{"formula": "monoclinic GdNbO4 (010)/rhombohedral MgTiO3 (01-12)", "xc": "r2SCAN+rVV10 with HSE06 band edges", "remark": "4f levels left out", "valence band offset of GdNbO4 with respect to MgTiO3 [eV]": -0.69, "conduction band offset of GdNbO4 with respect to MgTiO3 [eV]": -0.77}
{"formula": "monoclinic HfO2", "sg": "P21/c", "case": "Sr on Hf's site", "xc": "DFT (r2SCAN)", "remark": "the host may rearrange around Sr_Hf(+1); the host may rearrange around Sr_Hf(0)", "(+1/0) level relative to the valence band maximum [eV]": -0.08}
{"formula": "Nb2Te3", "sg": "C2/m", "xc": "r2SCAN+rVV10", "remark": "without LO-TO splitting", "top zone-centre optical mode [1/cm]": 247}
{"formula": "Mg6PdSn", "sg": "P4/mmm", "xc": "DFT (r2SCAN)", "Pd 4d projected DOS at the Fermi level (states/eV per Pd atom)": 0.11, "Sn 5s projected DOS at the Fermi level (states/eV per Sn atom)": 0.036, "Sn 5p projected DOS at the Fermi level (states/eV per Sn atom)": 0.41}
{"formula": "antiperovskite Ca3GeN(210)", "case": "outermost layer half a layer of Ca2N, subsurface CaGe", "xc": "DFT (r2SCAN)", "perpendicular relaxation of the outermost nitrogen atoms away from the slab's central plane [Å]": -1.18}
{"formula": "Ca2Rh3Pt", "sg": "R-3m", "case": "at 2.5 GPa", "xc": "TPSS", "DOS near EF (about ±0.2 eV) [states/eV per atom]": 0.761}
{"formula": "PtAg6Au12", "sg": "R-3", "xc": "DFT (r2SCAN)", "minimum Au–Au interatomic distance [Å]": 2.86, "distance between the nearest platinum and gold atoms [Å]": 2.86, "minimum Ag–Ag interatomic distance [Å]": 2.88}
{"formula": "LaMg3Sb3", "sg": "R-3", "xc": "r2SCAN+rVV10 shifted to the HSE06 gap", "n(E ⊥ c) at 589 nm": 4.61, "refractive index nc at 589 nm": 4.49}
{"formula": "ordered ScP0.25Sb0.75", "sg": "Cmmm", "xc": "PET-OMAD-S (machine-learned potential)", "G_Hill [GPa]": 38.76, "isotropic Young's modulus in the Voigt–Reuss–Hill (VRH) scheme [GPa]": 98.56, "Poisson's ratio νH in the Hill approximation": 0.272, "aggregate compressional wave velocity VP [km s⁻¹]": 4.850, "polycrystalline transverse sound velocity [km s⁻¹]": 2.716, "θD^el [K]": 317.6}
{"formula": "LaRhCu2", "sg": "Pmmn", "xc": "DFT (r2SCAN)", "DOS(EF) [per eV per atom]": 0.43}
{"formula": "SrY2O4", "sg": "Fd-3m", "case": "at 600 K", "xc": "DFT (r2SCAN)", "κph [W/(m K)]": 6.2, "lattice thermal conductivity κ_pure of isotopically pure material [W/(m K)]": 6.2, "phonon thermal conductivity for a grain size of 100 nm [W/(m K)]": 4.0, "lattice contribution to the thermal diffusivity [mm²/s]": 2.6, "volumetric heat capacity at constant volume [MJ/(m³ K)]": 2.36, "anharmonic linewidth/frequency (heat-capacity-weighted, %)": 3.6}
{"formula": "NiRuS4", "sg": "P2_1/c", "xc": "hybrid DFT (HSE06)", "theoretical min. direct gap [eV]": 1.82}